SnPb7S2Se4Te2 (I4/mmm) / DFT (r2SCAN) / unit cell volume (Z = 2) 961.4 Å³ / volume per atom 30.04 Å³
NbTa3 (P42/mmc) / HSEsol+SOC / conventional cell volume 144.8 Å³ / number of formula units Z 2
Sc$_{3}$V$_{3}$Tl$_{2}$C$_{2}$ (P$\bar{4}$m2, #115) / PET-OMat-S (machine-learned potential) / cell volume V 161.7 Å³ / number of atoms in the cell 10 / volume per atom 16.17 Å³
HfZr$_{3}$Ge$_{4}$Sb$_{4}$ (I4mm, #107) / DFT-PBEsol / unit cell volume (24 atoms) 491.4 Å³
MgZnSeS (P3m1, #156) / DFT (r2SCAN) / volume of the unit cell (4 atoms) 91.04 Å³ / volume per atom 22.76 Å³
stannite silver zinc tin sulfide / optB86b-vdW / unit-cell volume (Z = 2) 366.5 Å³ / volume per atom 22.91 Å³
lithium vanadium disulfide (R$\bar{3}$m, #166) / r2SCAN+rVV10 / unit cell volume (hexagonal axes) 187.8 Å³ / number of atoms in the cell 12 / volume per atom 15.65 Å³
Y$_{3}$PdAl$_{3}$Si$_{2}$ (P$\bar{6}$2m, #189) / PET-OMat-S (machine-learned potential) / unit-cell volume 175.7 Å³ / number of formula units Z 1 / volume per atom 19.52 Å³
MgInAlO$_{4}$ (Cmcm, #63) / DFT (r2SCAN) / cell volume V (Z = 4) 324.0 Å³ / volume per atom 11.57 Å³
Ag$_{2}$TeSe$_{2}$S (Cmc2$_{1}$, #36) / r2SCAN+rVV10 / cell volume 655.2 Å³ / number of formula units Z 4
K2NiF4-type calcium orthogermanate / r2SCAN0 / unit-cell volume (14 atoms) 159.9 Å³ / volume per atom 11.42 Å³
C15 NbCr2 (Fd-3m) / DFT (r2SCAN) / cell volume V (Z = 8) 328.1 Å³